Calculated properties

| Formula | Symmetry | Case | experiment | Theory | Remark | Result |
|---|---|---|---|---|---|---|
| Cs3Cu8Se6 | C2/m | - | - | r2SCAN | - | elastic constant C44 12.2 GPa; elastic constant C55 11.6 GPa; elastic constant C66 19.2 GPa; elastic constant C15 2.6 GPa; elastic constant C25 0.7 GPa; elastic constant C35 3.2 GPa |
| Li3UO4 | I4/mmm | - | - | r2SCAN+U | - | 6d orbital population per U atom (occupied states) 1.7; mean energy of the filled uranium 6d states measured from the valence band edge -4.44 eV; 5f orbital population per U atom (occupied states) 2.6; mean energy of the filled uranium 5f states measured from the valence band edge -1.69 eV; 2p orbital population per O atom (occupied states) 4.8; mean energy of the filled oxygen 2p states measured from the valence band edge -3.28 eV |
| Ho4MgS7 | Cm | - | - | r2SCAN+rVV10 | 4f moments left out | net spin moment 0.00 μB/atom |
| KLi2BO3 | Pnma | free holes | - | HSE06 + SOC | The holes are so heavy that they may hop rather than move in bands, which the calculation assumes | maximum PF/τ at 300 K 11 ×10¹⁰ W/(m K² s); maximum PF/τ at 600 K 11 ×10¹⁰ W/(m K² s); maximum PF/τ at 900 K 9.0 ×10¹⁰ W/(m K² s) |
| Mn2CoPt2Pd3 | Amm2 | - | - | r2SCAN | - | density of electronic states g(E) within roughly 0.2 eV on either side of the Fermi level 0.484 states/eV per atom; spin polarization near EF -19.59 %; maximum site-projected spin moment 3.969 μ_B |
| Hf4Ru3Ir | I4/mmm | - | - | r2SCAN | - | magnetic moment on the iridium atom 0.15 μ_B |
| C13H13ClCuN2O3 | P-1 | - | - | r2SCAN+rVV10 | - | magnetic moment on the copper atom 0.65 μ_B; magnetic moment on the chlorine atom 0.07 μ_B |
| ScIn(BO3)2 | R-3 | substitutional vanadium on the scandium site | - | HSE06 | - | (+2/+1) CTL above the VBM 0.45 eV; (+2/+1) CTL below the CBM 5.53 eV; (+1/0) CTL above the VBM 1.69 eV; (+1/0) CTL below the CBM 4.29 eV; (0/-1) CTL above the VBM 4.32 eV; (0/-1) CTL below the CBM 1.66 eV |
| Dy2ZrS5 | Pnma | - | - | r2SCAN | - | effective hole mass along the crystallographic c axis 0.51 mₑ; hole effective mass along [010] 0.80 mₑ; mh* along a 0.94 mₑ |
| CsVTe2 | C2/c | - | - | v2-sregTM | doubtful: the gap is so narrow that the bands may be crossed or inverted | calculated bandgap 0.05 eV |
| FeGe2 | I4/mcm | -2.4% uniaxial strain along [001] | unstrained FeGe2 (I4/mcm): ordered moment = 1 μB (for Fe, 4.2 K, approximate) | LDA | - | density of electronic states g(E) within roughly 0.2 eV on either side of the Fermi level 0.513 states/eV per atom; spin polarization near EF -25.87 %; maximum site-projected spin moment 1.171 μ_B; ΔE vs. the undeformed cell 6.885 meV/atom; uniaxial normal stress (compression negative) -7.138 GPa |
| K2CaMgBi2 | P-4m2 | - | - | r2SCAN+rVV10 | - | conduction-band effective mass 0.14 mₑ |
| HoAlGe | Cmcm | - | - | r2SCAN | - | reflectivity (450 nm) 53 %; reflectivity (550 nm) 51 %; reflectivity (633 nm) 55 %; reflectivity (650 nm) 55 % |
| ScAl3C3 | P6_3/mmc | mobile electrons | - | HSE06 + SOC | - | maximum PF/τ at 300 K 12 ×10¹⁰ W/(m K² s); maximum PF/τ at 600 K 34 ×10¹⁰ W/(m K² s); maximum PF/τ at 900 K 61 ×10¹⁰ W/(m K² s) |
| FeAs4 | C2221 | - | - | r2SCAN | - | mean Bader charge on iron atoms 0.32 e; mean Bader charge on arsenic atoms -0.08 e |
| BaAu3As | I4mm | - | - | r2SCAN | - | plasma frequency 3.61 eV; root mean square (RMS) electron velocity on the Fermi surface 6.04 ×10⁵ m/s; electrical resistivity times electron MFP 25.5 ×10⁻¹⁶ Ω m²; smallest intraband plasma frequency 3.07 eV; max. plasma freq. 4.50 eV; ρ0λ along the best axis 19.0 ×10⁻¹⁶ Ω m² |
| CsBi5S8 | C2/m | - | - | r2SCAN+rVV10 | - | elastic constant C11 52.6 GPa; elastic constant C12 25.4 GPa; elastic constant C13 24.1 GPa; elastic constant C22 83.7 GPa; elastic constant C23 23.9 GPa; elastic constant C33 53.3 GPa |
| LaBiO2Se | P21/m | at 300 K | - | r2SCAN | - | phonon frequency below which 50% of the heat is carried 42 cm-1; phonon frequency below which 90% of the heat is carried 279 cm-1 |
| hexagonal-diamond Ge | P6_3/mmc | interstitial lithium (Li_i) | Ge (Fd-3m): defect level below the conduction band = 0.0093 eV (for Li, donor, interstitial), defect level below the conduction band = 0.0093 eV (for Li, donor, interstitial, dilute limit) | HSE06 | - | (+1/0) CTL above the VBM 0.39 eV; (+1/0) CTL below the CBM 0.00 eV |
| SrGa2Se4 | Cccm | at 600 K | - | r2SCAN+rVV10 | - | cubic-to-harmonic force ratio in percent at classical thermal displacements 26; 4ph percentage of the scattering rate of heat-carrying modes 13; percentage contribution of tunneling to thermal conductivity 11 |
| CS14 | R-3m | - | - | M06-2X | - | calculated bandgap 5.96 eV |
| Y5ScIn2O2 | Amm2 | - | - | HSE06 | - | density of electronic states g(E) within roughly 0.2 eV on either side of the Fermi level 0.524 states/eV per atom |
| CsCl-type PdIn | - | substitutional silicon on the palladium site (SiPd), 1 in 16 | - | MACE-MPA-0 (machine-learned potential) | - | substitution energy E_sub 2.43 eV |
| Lu5HfN6 | C2/m | - | - | HSE06 | - | density of electronic states g(E) within roughly 0.4 eV on either side of the Fermi level 0.097 states/eV per atom |
| chalcopyrite ZnSnN2 | - | - | - | r2SCAN | - | main component Vzz of the EFG tensor at N -2.88 ×10²¹ V/m²; asymmetry parameter η of the N EFG tensor 0.76; magnitude of CQ(N) 1.42 MHz; highest zero-field quadrupole resonance frequency of the N nuclei 1.34 MHz |
| Sr3La2O5 | I4/mmm | - | - | r2SCAN | - | volumetric mass density 6.02 g/cm^3; energy above the lowest-energy combination of other phases 28 meV/atom; density of states at the Fermi level 0.15 per eV per atom |
| Hf3S5Te | P31m | nanosheet, 4 layers | - | HSE06+D3 | - | energy of cleavage 0.24 J/m² |
| Rb2V2Br3Cl3 | Pm | - | - | MACE-MPA-0 (machine-learned potential) | not the ground state | highest Γ-point phonon frequency of the simulation cell 259.6 cm-1; enthalpy of mixing ΔH_mix from the P63/mmc end members RbVBr3 and RbVCl3 1.802 meV/atom |
| C10H10N4O | P-1 | - | - | r2SCAN+rVV10 | - | effective hole mass along a direction 11° from the a axis 4.5 mₑ; hole effective mass mh* at 11° from the b* axis 7.4 mₑ; m* of holes at 18° from the c-axis 24 mₑ |
| pyrochlore In2Ir2O7 | - | - | - | HSE06 | - | calculated bandgap 0.86 eV |
| CaCo2O4 | Pmmn | - | - | r2SCAN+U | - | rigidity modulus 79 GPa; Young's modulus E 204 GPa |
| Fe4RhPt | F-43m | neutral rhodium monovacancy (VRh), 24-atom cell, from the pure elements | - | SevenNet-l3i5 (machine-learned potential) | - | E_f 1.58 eV |